Calculated properties

| Compound | Space group | Method | Result |
|---|---|---|---|
| rhombohedral In3AlO6 | R3, no. 146 | MACE-MPA-0 (machine-learned potential) | cell volume V (hexagonal axes) 357.0 Å³; number of formula units Z 3 |
| cubic Ba2ScIrO6 | Fm-3m, no. 225 | DFT-r2SCAN | unit cell volume 540.4 Å³; number of formula units Z 4; volume per atom 13.51 Å³ |